We ran r²SCAN+U shifted to the HSE06 gap on zincochromite (ZnCr2O4) and found that its energy at which direct absorption first reaches 10 per micrometre is 5.21 eV, its α_direct at λ = 589 nm is 0.00 per μm and its ideal PCE at 0.5 μm absorber thickness (direct transitions only) is 0.0 %.
We ran r²SCAN on tetragonal Co4ZnGa3 in P4/mmm, #123 and found that its ΔH_f is -0.13 eV atom⁻¹.
We ran r²SCAN on Sr2MgZrS5 in Cmc21 and found that its avg. Bader vol. (Sr) is 18.9 Å3, its avg. Bader vol. (Mg) is 6.0 Å3, its avg. Bader vol. (Zr) is 12.8 Å3 and its avg. Bader vol. (S) is 31.4 Å3.
We ran r²SCAN-L on triclinic Ag2Pd4Al in P1, #1 (remark: doubtful: it includes the strain energy of another functional's geometry) and found that its ΔH_f is -0.29 eV atom⁻¹.